Computed values

When NiSn (space group Pbam) is calculated with r2SCAN, the reflectance (450 nm) is 41 %, the reflectance (550 nm) is 49 %, the reflectance (633 nm) is 54 % and the reflectance (650 nm) is 54 %.

When UAl3C3 (space group P63/mmc, no. 194) is calculated with r2SCAN, the reflectance (450 nm) is 33 %, the reflectance (550 nm) is 38 %, the reflectance (633 nm) is 34 % and the reflectance (650 nm) is 33 %.

We ran r2SCAN on Th3Pt4 (space group R-3) and found that its reflectance (450 nm) is 44 %, its reflectance (550 nm) is 47 %, its reflectance (633 nm) is 52 % and its reflectance (650 nm) is 52 %.

We ran r2SCAN on CaCu5P2 (space group Immm, no. 71) and found that its reflectance (450 nm) is 40 %, its reflectance (550 nm) is 33 %, its reflectance (633 nm) is 28 % and its reflectance (650 nm) is 30 %.

We ran r2SCAN on Au7GaBi2 (space group P-4m2) and found that its reflectance (450 nm) is 61 %, its reflectance (550 nm) is 67 %, its reflectance (633 nm) is 70 % and its reflectance (650 nm) is 71 %.

When La3Rh4Si4 (space group Immm) is calculated with r2SCAN, the reflectance (450 nm) is 45 %, the reflectance (550 nm) is 41 %, the reflectance (633 nm) is 49 % and the reflectance (650 nm) is 52 %.

When Ca2Ni2Al (space group C2/c) is calculated with r2SCAN, the reflectance (450 nm) is 52 %, the reflectance (550 nm) is 59 %, the reflectance (633 nm) is 62 % and the reflectance (650 nm) is 63 %.

When SmIr2B2 (space group Fddd, no. 70) is calculated with r2SCAN, the reflectance (450 nm) is 41 %, the reflectance (550 nm) is 37 %, the reflectance (633 nm) is 36 % and the reflectance (650 nm) is 36 %.

When Sc6Si2TeSe3 (space group C2/m) is calculated with r2SCAN, the reflectance (450 nm) is 35 %, the reflectance (550 nm) is 36 %, the reflectance (633 nm) is 41 % and the reflectance (650 nm) is 41 %.

We ran r2SCAN on V6RhAl (space group Pm-3) and found that its reflectance (450 nm) is 61 %, its reflectance (550 nm) is 67 %, its reflectance (633 nm) is 65 % and its reflectance (650 nm) is 65 %.

We ran r2SCAN on Sc2Si (space group P4/nmm, no. 129) and found that its reflectance (450 nm) is 51 %, its reflectance (550 nm) is 53 %, its reflectance (633 nm) is 53 % and its reflectance (650 nm) is 51 %.

When AgSn2Se3S (space group R-3m, no. 166) is calculated with r2SCAN+rVV10, the reflectance (450 nm) is 30 %, the reflectance (550 nm) is 28 %, the reflectance (633 nm) is 27 % and the reflectance (650 nm) is 27 %.

When PdIn2 (space group I4/mcm) is calculated with r2SCAN, the reflectance (450 nm) is 62 %, the reflectance (550 nm) is 57 %, the reflectance (633 nm) is 70 % and the reflectance (650 nm) is 72 %.

When B1 neodymium monosulfide is calculated with r2SCAN, the reflectance (450 nm) is 35 %, the reflectance (550 nm) is 79 %, the reflectance (633 nm) is 88 % and the reflectance (650 nm) is 89 %.

When MgHf3Ni8 (space group R3m, no. 160) is calculated with r2SCAN, the reflectance (450 nm) is 56 %, the reflectance (550 nm) is 60 %, the reflectance (633 nm) is 65 % and the reflectance (650 nm) is 66 %.

We ran r2SCAN on La2Rh3Cu7 (space group P2/m, no. 10) and found that its reflectance (450 nm) is 55 %, its reflectance (550 nm) is 61 %, its reflectance (633 nm) is 63 % and its reflectance (650 nm) is 63 %.